When NbIrZn in P-62m, hexagonal is calculated with DFT (r2SCAN), the hull distance is 0.0 meV per atom, the atomisation energy per atom is 5.48 eV atom⁻¹, the DOS at the Fermi level is 0.75 per eV per atom, the Sommerfeld parameter γ from the bare DOS at EF is 5.31 mJ/(mol K²), the ρ is 12.74 g cm⁻³ and the ΔHf (incl. SOC) is -0.474 eV atom⁻¹.